Crystal	Space group	Method	Result
Sb2AsPF	No. 12	LDA	conventional cell volume (20 atoms) 423.9 Å³
ZrNiSi	No. 62	MACE-MPA-0 (machine-learned potential)	conventional cell volume (Z = 4) 181.7 Å³
PtPdTe4	C2/m	GGA-PBEsol	conventional cell volume 578.5 Å³; number of formula units Z 4
Heusler MnIr2Al	No. 225	vdW-DF2	conventional cell volume (Z = 4) 237.1 Å³; volume per atom 14.82 Å³
Ni7RhPd2	No. 5	HSE	conventional cell volume 253.2 Å³; number of atoms in the cell 20
Pb2SnSSe2	No. 44	GGA-PBEsol	conventional cell volume 321.6 Å³; number of atoms in the cell 12; volume per atom 26.80 Å³
SnSbP	No. 55	r2SCAN+rVV10	conventional cell volume 668.2 Å³; number of atoms in the cell 24; volume per atom 27.84 Å³
LaNi2Pd3	No. 191	r²SCAN	conventional cell volume 100.7 Å³; number of atoms in the cell 6; volume per atom 16.78 Å³
K2GeSi10	Ama2	HSE	conventional cell volume 2202 Å³; number of formula units Z 8
Ge3N4	I-43d	GGA-PBEsol	conventional cell volume (Z = 4) 315.5 Å³
MgSn5O6	No. 25	rVV10	conventional cell volume (12 atoms) 223.1 Å³
Ga4AlBP4Sb2	No. 8	SevenNet-l3i5 (machine-learned potential)	conventional cell volume (24 atoms) 513.3 Å³
LaMg2H7	No. 92	r²SCAN	conventional cell volume (40 atoms) 391.6 Å³
Sm4FeCd	No. 216	GGA-PBE	conventional cell volume 2563 Å³; number of atoms in the cell 96
rock-salt ZrC	Fm-3m	r²SCAN	conventional cell volume (8 atoms) 104.7 Å³
CaPbTi2O6	Pmm2	PET-OMat-S (machine-learned potential)	conventional cell volume 136.0 Å³; number of formula units Z 1